## indium aluminum oxide InAlO₃ (R3m)
MACE-MPA-0 (machine-learned potential) results
unit cell volume (hexagonal axes): 168.4 Å³
number of formula units Z: 3